1. Na3HfRuO6 [R-3c]: r²SCAN conventional cell volume (hexagonal axes, 66 atoms) 835.6 Å³